Simulation summary

Q: What does r²SCAN give for SrLa2ZrO6 (space group R3)?
A: The maximum longitudinal piezoelectric modulus e is 1.21 C/m², the largest longitudinal piezoelectric modulus d is 10.6 pC/N, the largest shear component of the piezoelectric strain tensor is 9.7 pC/N, the hydrostatic piezoelectric strain coefficient (magnitude) is 9.9 pC/N, the maximum longitudinal piezoelectric voltage coefficient is 56.4 mV m/N and the largest squared electromechanical coupling coefficient for thickness vibration is 6.6 %.

Task: estimate the r²SCAN result for Cu6TaVS8 (space group P-4m2).
Answer: maximum longitudinal piezoelectric modulus e 0.12 C/m², largest longitudinal piezoelectric modulus d 2.8 pC/N, largest shear component of the piezoelectric strain tensor 4.9 pC/N, hydrostatic piezoelectric strain coefficient (magnitude) 0.0 pC/N, maximum longitudinal piezoelectric voltage coefficient 47.6 mV m/N and largest squared electromechanical coupling coefficient for thickness vibration 0.3 %

Q: What does r2SCAN+U and HSE06 give for MnSb3(PO4)6 (space group P1)?
A: The maximum longitudinal piezoelectric modulus e is 0.14 C/m², the largest longitudinal piezoelectric modulus d is 3.1 pC/N, the largest shear component of the piezoelectric strain tensor is 6.9 pC/N, the hydrostatic piezoelectric strain coefficient (magnitude) is 0.4 pC/N, the maximum longitudinal piezoelectric voltage coefficient is 52.7 mV m/N and the largest squared electromechanical coupling coefficient for thickness vibration is 0.3 %.

Q: What does r2SCAN+rVV10 and r2SCAN give for WOCl4 (space group I4)?
A: The maximum longitudinal piezoelectric modulus e is 1.53 C/m², the largest longitudinal piezoelectric modulus d is 21.5 pC/N, the largest shear component of the piezoelectric strain tensor is 20.6 pC/N, the hydrostatic piezoelectric strain coefficient (magnitude) is 9.6 pC/N, the maximum longitudinal piezoelectric voltage coefficient is 264 mV m/N and the largest squared electromechanical coupling coefficient for thickness vibration is 38.9 %.

Task: estimate the r²SCAN result for YCuSeS (space group P3m1).
Answer: maximum longitudinal piezoelectric modulus e 0.34 C/m², largest longitudinal piezoelectric modulus d 4.1 pC/N, largest shear component of the piezoelectric strain tensor 8.1 pC/N, hydrostatic piezoelectric strain coefficient (magnitude) 0.9 pC/N, maximum longitudinal piezoelectric voltage coefficient 30.8 mV m/N and largest squared electromechanical coupling coefficient for thickness vibration 0.7 %

Q: What does r²SCAN give for Zr2RuPtBi2 (space group I-42d)?
A: The maximum longitudinal piezoelectric modulus e is 0.77 C/m², the largest longitudinal piezoelectric modulus d is 7.2 pC/N, the largest shear component of the piezoelectric strain tensor is 15.6 pC/N, the hydrostatic piezoelectric strain coefficient (magnitude) is 0.0 pC/N, the maximum longitudinal piezoelectric voltage coefficient is 28.9 mV m/N and the largest squared electromechanical coupling coefficient for thickness vibration is 1.2 %.

Task: estimate the r²SCAN result for TiSnO4 (space group I4_1md).
Answer: maximum longitudinal piezoelectric modulus e 0.52 C/m², largest longitudinal piezoelectric modulus d 2.0 pC/N, largest shear component of the piezoelectric strain tensor 4.7 pC/N, hydrostatic piezoelectric strain coefficient (magnitude) 1.2 pC/N, maximum longitudinal piezoelectric voltage coefficient 2.5 mV m/N and largest squared electromechanical coupling coefficient for thickness vibration 0.1 %

Q: What does r2SCAN+rVV10 and r2SCAN give for InGa3Se4 (space group P6_3mc)?
A: The maximum longitudinal piezoelectric modulus e is 0.03 C/m², the largest longitudinal piezoelectric modulus d is 0.9 pC/N, the largest shear component of the piezoelectric strain tensor is 0.5 pC/N, the hydrostatic piezoelectric strain coefficient (magnitude) is 1.4 pC/N, the maximum longitudinal piezoelectric voltage coefficient is 15.1 mV m/N and the largest squared electromechanical coupling coefficient for thickness vibration is 0.1 %.

Task: estimate the r²SCAN result for wurtzite LaN (space group P6_3mc).
Answer: maximum longitudinal piezoelectric modulus e 1.99 C/m², largest longitudinal piezoelectric modulus d 82.8 pC/N, largest shear component of the piezoelectric strain tensor 87.0 pC/N, hydrostatic piezoelectric strain coefficient (magnitude) 24.1 pC/N, maximum longitudinal piezoelectric voltage coefficient 234 mV m/N and largest squared electromechanical coupling coefficient for thickness vibration 21.4 %

Task: estimate the r²SCAN result for Cs2Ba2(CO3)3 (space group I2_13).
Answer: maximum longitudinal piezoelectric modulus e 0.02 C/m², largest longitudinal piezoelectric modulus d 0.8 pC/N, largest shear component of the piezoelectric strain tensor 1.3 pC/N, hydrostatic piezoelectric strain coefficient (magnitude) 0.0 pC/N, maximum longitudinal piezoelectric voltage coefficient 10.9 mV m/N and largest squared electromechanical coupling coefficient for thickness vibration 0.0 %

Task: estimate the r2SCAN+rVV10 and r2SCAN result for Cd2SeS (space group P3m1).
Answer: maximum longitudinal piezoelectric modulus e 0.42 C/m², largest longitudinal piezoelectric modulus d 9.5 pC/N, largest shear component of the piezoelectric strain tensor 15.2 pC/N, hydrostatic piezoelectric strain coefficient (magnitude) 0.2 pC/N, maximum longitudinal piezoelectric voltage coefficient 105 mV m/N and largest squared electromechanical coupling coefficient for thickness vibration 2.3 %